Computed values

HSE06+D3 gives C3H12GaN (R3m) a volume of the conventional unit cell (hexagonal axes, 51 atoms) of 474.0 Å³.

MACE-MPA-0 (machine-learned potential) gives RbAg2AuS2 (No. 15) a volume of the conventional unit cell (Z = 4) of 741.4 Å³.

r2SCAN+rVV10 predicts that HgSe2 (No. 205) has a unit cell volume of 304.7 Å³ and a number of atoms in the cell of 12.

MS-B86bl predicts that CuB2O4 (C2/c) (remark: not the ground state) has a volume of the conventional unit cell of 233.8 Å³ and a number of atoms in the cell of 28.

rVV10 predicts that HfTe2Se (No. 11) has a unit cell volume (8 atoms) of 222.2 Å³.

optB88-vdW predicts that PdSnSb2 (Cmmm) has a volume of the conventional unit cell (Z = 2) of 203.8 Å³ and a volume per atom of 25.47 Å³.

r2SCAN gives Dy7O9F3 (No. 146) a unit cell volume (hexagonal axes, 57 atoms) of 806.0 Å³.

r2SCAN gives LaPdGa (C2/m) a conventional cell volume (Z = 4) of 265.0 Å³ and a volume per atom of 22.08 Å³.

PBEsol gives BeZn2S3 (No. 156) a volume of the unit cell (Z = 1) of 105.3 Å³.

PBE predicts that LiSr4GaAs4 (No. 8) has a unit cell volume of 564.5 Å³ and a number of formula units Z of 2.

r2SCAN gives Cs3O(CN) (No. 161) a unit cell volume (hexagonal axes, 36 atoms) of 1113 Å³ and a volume per atom of 30.92 Å³.

PBE predicts that SnTaGe2 (No. 156) has a conventional cell volume (4 atoms) of 111.5 Å³.

PET-OMat-S (machine-learned potential) predicts that Mo3Cr3Pb2 (No. 155) has a cell volume (hexagonal axes, 24 atoms) of 392.4 Å³ and a volume per atom of 16.35 Å³.

r2SCAN gives Pr2SmN3 (No. 164) a conventional cell volume (6 atoms) of 103.1 Å³ and a volume per atom of 17.19 Å³.

r2SCAN predicts that AlSi5Mo2Ru4 (No. 139) has a cell volume (24 atoms) of 310.5 Å³.

PET-OMat-S+D3(BJ) (machine-learned potential) predicts that HfZrSnSe6 (No. 156) has a unit cell volume (9 atoms) of 223.7 Å³.

PBEsol predicts that TaRuCoAl (P4mm) has a conventional cell volume (4 atoms) of 54.55 Å³.

r2SCAN+SOC gives HfZrTa2Si2 (No. 8) a unit cell volume of 207.7 Å³ and a number of atoms in the cell of 12.

r2SCAN+rVV10 predicts that Na2Sn(OH)6 (No. 148) has a conventional cell volume (hexagonal axes) of 416.2 Å³ and a number of atoms in the cell of 45.

r2SCAN gives Li4CaMg4 (No. 139) a unit cell volume of 417.8 Å³ and a number of atoms in the cell of 18.

r2SCAN+SOC gives Zr2O (No. 136) a unit cell volume (Z = 2) of 96.15 Å³.

PBEsol gives TaMoCN (No. 156) a unit cell volume of 42.00 Å³ and a number of formula units Z of 1.

r2SCAN+SOC gives Sr3Ga2SnGe (No. 44) a unit cell volume of 408.9 Å³ and a number of atoms in the cell of 14.

r2SCAN+D4 gives LiBeN (P21/c) a volume of the conventional unit cell (12 atoms) of 99.68 Å³.

PBEsol predicts that ZrCu2Ge2 (No. 139) has a volume of the unit cell of 151.3 Å³, a number of atoms in the cell of 10 and a volume per atom of 15.13 Å³.

HSE06 predicts that YCuS2 (No. 12) has a conventional cell volume (Z = 4) of 333.1 Å³.

HSE06 predicts that Ba2Mg(BO3)2 (No. 166) has a volume of the unit cell (hexagonal axes) of 412.2 Å³, a number of formula units Z of 3 and a volume per atom of 12.49 Å³.

r2SCAN predicts that CaPt2O4 (No. 88) has a cell volume (28 atoms) of 346.6 Å³ and a volume per atom of 12.38 Å³.

PBEsol predicts that EuAg3Au2 (No. 65) has a cell volume V of 242.9 Å³ and a number of formula units Z of 2.

PBEsol predicts that PdNi5 (No. 65) has a conventional cell volume of 133.8 Å³ and a number of atoms in the cell of 12.

PET-MAD-S 1.6+D3(BJ) (machine-learned potential) predicts that GeSc2Se2Te2 (No. 44) has a unit cell volume (Z = 2) of 366.3 Å³ and a volume per atom of 26.17 Å³.

rev-vdW-DF2 gives SiPBr (No. 5) a volume of the unit cell of 319.0 Å³ and a number of formula units Z of 4.